{"compound": "2H delafossite CuInO2", "method": "PBE+D3", "volume of the conventional unit cell [Å³]": 112.4, "number of formula units Z": 2}
{"compound": "MgScReO6", "space_group": "P-1", "method": "r2SCAN+rVV10", "volume of the conventional unit cell (Z = 2) [Å³]": 226.3}
{"compound": "Zn5Te4Se", "space_group": "#82", "method": "r2SCAN+rVV10", "volume of the conventional unit cell [Å³]": 539.0, "number of atoms in the cell": 20}
{"compound": "Hf3Zn2In", "space_group": "#123", "method": "hybrid DFT (HSE06)", "volume of the conventional unit cell [Å³]": 115.6, "number of formula units Z": 1, "volume per atom [Å³]": 19.27}
{"compound": "Ta5Se2", "space_group": "#139", "method": "optB86b-vdW", "volume of the conventional unit cell [Å³]": 262.8, "number of atoms in the cell": 14}
{"compound": "Y3As2Se", "space_group": "Immm", "method": "DFT (r2SCAN)", "volume of the conventional unit cell (Z = 2) [Å³]": 293.0, "volume per atom [Å³]": 24.42}
{"compound": "Ga4AlP2As3", "space_group": "#160", "method": "PET-OMat-S (machine-learned potential)", "volume of the conventional unit cell (hexagonal axes) [Å³]": 676.7, "number of formula units Z": 3}
{"compound": "HfZr4N5", "space_group": "#87", "method": "DFT (r2SCAN)", "volume of the conventional unit cell (20 atoms) [Å³]": 239.4}
{"compound": "ScTiRu2", "space_group": "#225", "method": "DFT-PBEsol", "volume of the conventional unit cell (Z = 4) [Å³]": 238.6}
{"compound": "Mg3HgSe3Te", "space_group": "#6", "method": "hybrid DFT (HSE06)", "volume of the conventional unit cell [Å³]": 229.3, "number of formula units Z": 1}
{"compound": "SrPt3Ge2", "space_group": "#191", "method": "DFT (r2SCAN)", "volume of the conventional unit cell [Å³]": 112.2, "number of atoms in the cell": 6, "volume per atom [Å³]": 18.70}
{"compound": "CsRb3Fe2O4", "space_group": "#38", "method": "hybrid DFT (HSE06)", "volume of the conventional unit cell [Å³]": 495.3, "number of atoms in the cell": 20}
{"compound": "AlBC", "space_group": "P-6m2", "method": "DFT (LDA)", "volume of the conventional unit cell [Å³]": 27.99, "number of atoms in the cell": 3}
{"compound": "KBa7Fe2Ti3Nb3O24", "space_group": "#156", "method": "r2SCAN+U", "volume of the conventional unit cell [Å³]": 538.4, "number of atoms in the cell": 40}
{"compound": "Ba2ZrPbO6", "space_group": "#12", "method": "DFT-PBEsol", "volume of the conventional unit cell (Z = 2) [Å³]": 300.1}
{"compound": "beta-alumina (NaAl11O17)", "method": "AM05", "volume of the conventional unit cell [Å³]": 619.4, "number of atoms in the cell": 58, "volume per atom [Å³]": 10.68}
{"compound": "Pb2CdS2Se", "space_group": "#164", "method": "DFT-PBEsol", "volume of the conventional unit cell [Å³]": 145.8, "number of formula units Z": 1}
{"compound": "Y3Sc6Tl2PbC3", "space_group": "#123", "method": "DFT (r2SCAN)", "volume of the conventional unit cell (Z = 1) [Å³]": 306.8}
{"compound": "Ti3S2Se2Te2", "space_group": "#156", "method": "rev-vdW-DF2", "volume of the conventional unit cell [Å³]": 201.8, "number of formula units Z": 1, "volume per atom [Å³]": 22.42}
{"compound": "YIn7N8", "space_group": "#65", "method": "SevenNet-0 (machine-learned potential)", "volume of the conventional unit cell (Z = 2) [Å³]": 424.5}
{"compound": "Sn2S2SeTe", "space_group": "P3m1", "method": "r2SCAN+rVV10", "volume of the conventional unit cell [Å³]": 156.7, "number of atoms in the cell": 6, "volume per atom [Å³]": 26.11}
{"compound": "HgSiAsBi", "space_group": "#160", "method": "DFT (LDA)", "volume of the conventional unit cell (hexagonal axes) [Å³]": 335.7, "number of formula units Z": 3}
{"compound": "AgWP2S6", "space_group": "#13", "method": "rev-vdW-DF2", "volume of the conventional unit cell [Å³]": 396.2, "number of atoms in the cell": 20}
{"compound": "Hf2ZrTa3Fe6", "space_group": "Cmmm", "method": "DFT (r2SCAN)", "volume of the conventional unit cell (24 atoms) [Å³]": 360.9}